DFT results

We ran r2SCAN on Al2GeSe4 (space group No. 66) and found that its me* along b is 0.24 m₀, its effective mass of electrons along the crystallographic a axis is 0.80 m₀ and its electron effective mass along the c axis is 1.7 m₀. We ran r2SCAN on Li4NCl (space group No. 166) and found that its electron eff. mass (ab plane) is 0.50 m₀ and its electron effective mass along the c axis is 0.37 m₀. When Ba5Mo2N7 (space group P-1) is calculated with r2SCAN, the me* (17° from [11−1]) is 1.0 m₀, the electron mass 18° off the a-axis is 1.2 m₀ and the electron effective mass at 18° from the c axis is 4.5 m₀. We ran r2SCAN+rVV10 on Tc2MnO8 (space group No. 12) and found that its me* along b is 1.2 m₀, its electron mass 8° off the a-axis is 1.5 m₀ and its effective mass of electrons at an angle of 8° to the normal of the ab plane is 4.0 m₀. When FeCu2SiS4 (space group No. 121) is calculated with r2SCAN, the electron eff. mass (ab plane) is 5.6 m₀ and the electron effective mass along the c axis is 2.7 m₀. When ordered LiZrIrSn0.5Ge0.5 (space group No. 115) is calculated with r2SCAN, the electron eff. mass (ab plane) is 1.6 m₀ and the electron effective mass along the c axis is 2.9 m₀. We ran r2SCAN+rVV10 on NpLaCs2S4 (space group No. 164) and found that its electron eff. mass (ab plane) is 0.50 m₀ and its electron effective mass along the c axis is 0.62 m₀. When C6H6ClN5 (space group No. 4) is calculated with r2SCAN+rVV10, the effective mass of electrons along the crystallographic a axis is 2.7 m₀ and the me* along b is 12 m₀. We ran r2SCAN on AuK3Ge4 (space group No. 59) and found that its electron effective mass along the c axis is 0.44 m₀, its effective mass of electrons along the crystallographic a axis is 0.53 m₀ and its me* along b is 0.86 m₀. When CoBaLi2O4 (space group No. 121) is calculated with r2SCAN+U, the electron eff. mass (ab plane) is 4.5 m₀ and the electron effective mass along the c axis is 3.5 m₀. When Ba2AlWO6 (space group I4/mmm) is calculated with r2SCAN+U, the electron eff. mass (ab plane) is 1.6 m₀ and the electron effective mass along the c axis is 0.88 m₀. We ran r2SCAN on ordered Zr0.5Ti0.5O2 (space group No. 14) and found that its electron effective mass along the c axis is 0.61 m₀, its me* along b is 1.5 m₀ and its conduction-band effective mass along the bc-plane normal is 6.7 m₀. When Mo2CrInO8 (space group No. 164) is calculated with r2SCAN+U, the electron eff. mass (ab plane) is 1.4 m₀ and the electron effective mass along the c axis is 22 m₀. We ran r2SCAN+rVV10 on CH2ClI (space group Pna21) and found that its electron effective mass along the c axis is 1.7 m₀, its effective mass of electrons along the crystallographic a axis is 2.0 m₀ and its me* along b is 4.7 m₀. We ran r2SCAN on BaCuPdF6 (space group C2) and found that its me* (2° from [101]) is 13 m₀. We ran r2SCAN on Pb3Ho2Sn3S12 (space group Pmc21) and found that its effective mass of electrons along the crystallographic a axis is 0.37 m₀, its electron effective mass along the c axis is 0.40 m₀ and its me* along b is 0.87 m₀.